HSE06 + spin-orbit coupling run on Li2PtO3 (space group C2/m), holes finished: maximum PF/τ at 300 K = 27 ×10¹⁰ W/(m K² s), maximum PF/τ at 600 K = 28 ×10¹⁰ W/(m K² s), maximum PF/τ at 900 K = 25 ×10¹⁰ W/(m K² s)
r2SCAN + spin-orbit coupling run on O₉Se₃Te (space group Cc), free holes (remark: The holes are so heavy that they may hop rather than move in bands, which the calculation assumes) finished: maximum PF/τ at 300 K = 3.5 ×10¹⁰ W/(m K² s), maximum PF/τ at 600 K = 2.6 ×10¹⁰ W/(m K² s), maximum PF/τ at 900 K = 2.5 ×10¹⁰ W/(m K² s)
r2SCAN + spin-orbit coupling run on anti-Ruddlesden–Popper As₂Ba₄O (space group I4/mmm), free holes (remark: The undoped crystal's own electrons and holes change the coefficient by 10 μV/K or more up to 10¹⁸ per cm³ at 900 K, and the second set's often at heavier doping and lower temperature too. Those values hang on the gap, and on giving electrons and holes the same relaxation time. r2SCAN usually makes a gap too narrow. HSE06 gives these bands a gap of 1.13 eV) finished: maximum S²σ/τ at 300 K for abs(S) ≥ 100 μV/K = 3.6 ×10¹⁰ W/(m K² s)
r2SCAN + spin-orbit coupling run on In₅Sb₃SnTe (space group P1), free holes (remark: The undoped crystal's own electrons and holes change the coefficient by 10 μV/K or more up to 10¹⁹ per cm³ at 300 K, up to 10¹⁹ at 600 K and up to 10²⁰ at 900 K, and the second set's often at heavier doping and lower temperature too. Those values, of which some even have their sign reversed, hang on the gap, and on giving electrons and holes the same relaxation time. r2SCAN usually makes a gap too narrow. HSE06 gives these bands a gap of 0.12 eV) finished: maximum PF/τ at 300 K = 4.3 ×10¹⁰ W/(m K² s), maximum PF/τ at 600 K = 14 ×10¹⁰ W/(m K² s), maximum PF/τ at 900 K = 27 ×10¹⁰ W/(m K² s)